Simulation summary

| formula | symmetry | theory | result |
|---|---|---|---|
| Ti$_{2}$HfCN$_{2}$ | P3m1, trigonal | MACE-MPA-0 (machine-learned potential) | unit cell volume 63.33 Å³; number of formula units Z 1; volume per atom 10.56 Å³ |
| Mg2Pd2Si3 | C2/m | r2SCAN | unit cell volume (Z = 2) 222.2 Å³ |
| V$_{11}$Co | Immm, orthorhombic | PET-OMat-S (machine-learned potential) | unit cell volume (24 atoms) 314.4 Å³; volume per atom 13.10 Å³ |
| Mo$_{4}$InB$_{2}$P | P$\bar{6}$m2, hexagonal | optB88-vdW | unit cell volume 113.1 Å³; number of formula units Z 1 |
| PbCdSeTe | Amm2 | PBE+D3(BJ) | unit cell volume (8 atoms) 233.2 Å³; volume per atom 29.15 Å³ |
| FeB-type HfSi | Pnma | PBEsol | unit cell volume 133.4 Å³; number of formula units Z 4 |
| Ba4SnSiO8 | Pm | PBEsol | unit cell volume 254.1 Å³; number of atoms in the cell 14; volume per atom 18.15 Å³ |
| Sr2BiO4 | Pbam | r2SCAN | unit cell volume (14 atoms) 226.8 Å³; volume per atom 16.20 Å³ |